{"compound": "1T-VSe2", "space_group": "P-3m1", "system": "-2% strain applied along the [0001] axis", "method": "PBEsol+DMFT", "electronic specific heat coefficient Cel/T [mJ/(mol K²)]": 12.441}